First-principles data

compound & symmetry & method & remark & result \\
\hline
MnZnBaF₆ & P312, trigonal & r2SCAN+U & - & magnetic moment 5.00 μB/formula unit \\
Ni₂PtCoRu₂ & P4mm, tetragonal & DFT (LDA) & another spin order may be lower & net moment per formula unit 0.93 μB \\
Cu2Al3AsSe4 & I-4m2 & DFT-PBEsol & - & magnetic moment per formula unit 0.00 μB \\
TaSi & P2₁3, cubic & DFT-r2SCAN & - & net moment per formula unit 0.00 μB \\